Computed values

Formula	Space group	Theory	DOS at the Fermi level [per eV per atom]
rhombohedral Ca₃La₅Se₈	No. 166	r²SCAN+rVV10	0.39
orthorhombic La₂PdPtSn₄	No. 38	DFT (r2SCAN)	0.42